Calculated properties

- In2S3 [I41md, no. 109]: r2SCAN+rVV10 and r2SCAN Fröhlich α (electrons) 1.14, electron-polaron binding energy Eb 32 meV, effective mass of the electron polaron 0.36 m₀, hole Fröhlich coupling constant 2.37, polaron binding energy Ep (holes) 68 meV, polaron-renormalised hole mass 2.5 m₀
- BeSb2Si [I-42d, no. 122]: r2SCAN+rVV10 and r2SCAN Fröhlich α (electrons) 0.027, electron-polaron binding energy Eb 0.78 meV, effective mass of the electron polaron 0.32 m₀, hole Fröhlich coupling constant 0.026, polaron binding energy Ep (holes) 0.75 meV, polaron-renormalised hole mass 0.28 m₀
- HoScS3 [Pnma]: DFT-r2SCAN Fröhlich α (electrons) 1.78, electron-polaron binding energy Eb 74 meV, effective mass of the electron polaron 1.7 m₀, hole Fröhlich coupling constant 1.37, polaron binding energy Ep (holes) 57 meV, polaron-renormalised hole mass 0.79 m₀
- O4SiZn2 [R-3, no. 148]: DFT-r2SCAN Fröhlich α (electrons) 1.84, electron-polaron binding energy Eb 118 meV, effective mass of the electron polaron 0.55 m₀, hole Fröhlich coupling constant 5.39, polaron binding energy Ep (holes) 367 meV, polaron-renormalised hole mass 17 m₀
- Sr2NI [R-3m]: r2SCAN+rVV10 and r2SCAN Fröhlich α (electrons) 1.76, electron-polaron binding energy Eb 69 meV, effective mass of the electron polaron 0.72 m₀, hole Fröhlich coupling constant 6.60, mean LO phonon frequency ωLO 38 meV
- Ba3N8O6P6 [P-3, no. 147]: DFT-r2SCAN Fröhlich α (electrons) 3.54, electron-polaron binding energy Eb 195 meV, effective mass of the electron polaron 2.4 m₀, hole Fröhlich coupling constant 4.80, polaron binding energy Ep (holes) 259 meV, mean LO phonon frequency ωLO 53 meV
- Ba2YAlS5 [Cmc21]: r2SCAN+rVV10 and r2SCAN Fröhlich α (electrons) 1.80, electron-polaron binding energy Eb 60 meV, effective mass of the electron polaron 0.70 m₀, hole Fröhlich coupling constant 2.70, polaron binding energy Ep (holes) 92 meV
- GeKNdS4 [P21, no. 4]: r2SCAN+rVV10 and r2SCAN Fröhlich α (electrons) 2.91, electron-polaron binding energy Eb 85 meV, hole Fröhlich coupling constant 2.81, polaron binding energy Ep (holes) 84 meV, mean LO phonon frequency ωLO 28 meV